Computed values

| Compound | Space group | Functional | Vibrational entropy (50 K) [J/(mol K)] | Vibrational entropy (100 K) [J/(mol K)] | Vibrational entropy (200 K) [J/(mol K)] | Vibrational entropy (298 K) [J/(mol K)] | Vibrational entropy (600 K) [J/(mol K)] | Vibrational entropy (1000 K) [J/(mol K)] |
|---|---|---|---|---|---|---|---|---|
| CaAgScS3 | No. 11 | DFT-r2SCAN | 23.4 | 66.0 | 141.0 | 194.4 | 294.6 | 370.2 |
| HfFeRhAl | No. 216 | DFT-r2SCAN | 5.6 | 27.6 | 74.8 | 109.6 | 175.6 | 226.0 |
| tavorite lithium cobalt fluorosulfate (LiCo(SO4)F) | - | r2SCAN+U | 8.8 | 34.4 | 92.0 | 140.8 | 252.0 | 345.6 |
| Ba2Zn2P3 | C2/m | r2SCAN+rVV10 | 30.8 | 90.3 | 183.4 | 247.1 | 364.7 | 452.9 |